| Crystal | Space group | Case | Theory | Result |
|---|---|---|---|---|
| RuMo | R-3m | - | r2SCAN meta-GGA | minimum optical phonon frequency ω_min at the Γ point (imaginary modes negative) 106.9 cm^-1 |
| AlB2-type zirconium diboride | - | biaxial ε_∥ = -0.8%, (11-20) plane | r2SCAN meta-GGA | minimum optical phonon frequency ω_min at the Γ point (imaginary modes negative) 459.8 cm^-1; electron-phonon coupling parameter 0.125; electron mean free path at 300 K 49.43 nm |
| TaSiC2 | P-4m2 | - | MACE-MPA-0 (machine-learned potential) | minimum optical phonon frequency ω_min at the Γ point (imaginary modes negative) 173.4 cm^-1 |
| NbCo2Al | P4/mmm | - | DFT-LDA | minimum optical phonon frequency ω_min at the Γ point (imaginary modes negative) 166.5 cm^-1 |